DFT results

Calculations on La5CoAu2N (space group Cmc21) with r2SCAN yield a worst-axis resistivity scaling figure of merit ρ_0 × λ of 62.2 ×10⁻¹⁶ Ω m².